r²SCAN+rVV10 run on SiC(110) (F-43m)/AgGaTe2(110) (I-42d) interface finished: work of separation = 1.20 J/m², shortest distance across = 2.03 Å, interface dipole = 0.39 eV
r²SCAN+rVV10 run on Hg3BeSe4 [#121] finished: rms displacement at 298 K (Hg, c) = 0.184 Å, rms displacement at 298 K (Hg, perpendicular to c) = 0.187 Å, rms displacement at 298 K (Be, c) = 0.120 Å, rms displacement at 298 K (Be, perpendicular to c) = 0.119 Å, rms displacement at 298 K (Se, c) = 0.129 Å, rms displacement at 298 K (Se, perpendicular to c) = 0.127 Å
DFT (r2SCAN) run on NbMn4In [#216] finished: lowest optical phonon at the zone centre (negative if imaginary) = -59.67 cm⁻¹
DFT (r2SCAN) run on Ag3CdIn [P21/m] finished: bulk modulus = 83 GPa
DFT (r2SCAN) run on PbY2Si2S8 [#9] finished: energy above hull = 0.0 meV/atom, cohesive energy = 4.79 eV/atom, density = 3.89 g/cm³, formation energy with spin-orbit coupling = -1.383 eV/atom [lab value: PbY2Si2S8 (R-3c): density 3.944 g/cm³ (from X-ray cell)]
HSE06 with spin–orbit coupling run on Li3Zn2SbO6 [#12], negative charge carriers (e⁻) finished: Seebeck coefficient at 900 K (doping 1e+18 per cm³) = -527 μV/K, Seebeck coefficient at 900 K (doping 1e+19 per cm³) = -330 μV/K, Seebeck coefficient at 900 K (doping 1e+20 per cm³) = -150 μV/K
r²SCAN+rVV10 run on Mn2NbSe6 [#12], (40-1) face, Se (out of MnSe) termination above Mn (out of MnSe) and Se finished: work function = 5.33 eV
hybrid DFT (HSE06) run on Ca4P6O19 [#2], C substituting for O, site 2i at 0.39 0.73 0.72 finished: transition level above valence band (-1/-2) = 4.43 eV, transition level below conduction band (-1/-2) = 3.01 eV
r²SCAN+rVV10 with HSE06 band edges run on Fe2B(101) (I4/mcm)/ZnSe(110) (F-43m) (remark: this method failed a lab check: a barrier's change between two metals on one substrate) finished: electron barrier = 0.709 eV, hole barrier = 1.63 eV
DFT (r2SCAN) run on NbPd14Ag [#123] finished: interband ε2 (0.5 eV) = 95, interband ε2 (0.75 eV) = 84, interband ε2 (1 eV) = 60, interband ε2 (1.25 eV) = 49, interband ε2 (1.5 eV) = 38, interband ε2 (2 eV) = 25
DFT-PBEsol run on La2NiVO6 [#148] finished: net moment = 0.10 μB per atom
DFT (r2SCAN) run on Sr4SnTe5 [#139] finished: lowest optical phonon at the zone centre (negative if imaginary) = -73.90 cm⁻¹
DFT (r2SCAN) run on Sc2ZrO5 [C2/c] finished: density = 4.35 g/cm³, energy above competing phases = 62 meV/atom, cohesive energy = 7.23 eV/atom
DFT (r2SCAN) run on SrRuSi [#129] finished: field gradient Vzz (Sr) = -3.17 ×10²¹ V/m², field gradient's asymmetry (Sr) = 0.00, quadrupole coupling size (Sr) = 23.4 MHz, highest NQR line (Sr) = 3.89 MHz, field gradient Vzz (Ru) = 9.82 ×10²¹ V/m², field gradient's asymmetry (Ru) = 0.00
r²SCAN with spin–orbit coupling run on Cd2ZnSe3 [#44], valence-band holes finished: Seebeck coefficient at 600 K (doping 1e+18 per cm³) = 605 μV/K, Seebeck coefficient at 600 K (doping 1e+19 per cm³) = 409 μV/K, Seebeck coefficient at 600 K (doping 1e+20 per cm³) = 225 μV/K, Seebeck coefficient at 600 K (doping 1e+21 per cm³) = 95 μV/K
DFT (r2SCAN) run on Y4In3Al [P4/mmm] finished: absorption of a small sphere in water (400 to 700 nm) = 14 μm²/μm³, absorption of a small sphere in water (700 to 1350 nm) = 3.6 μm²/μm³